hexagonal ZrCo6Ge6 (space group P6/mmm, No. 191); PBEsol; conventional cell volume (13 atoms): 165.9 Å³; volume per atom: 12.76 Å³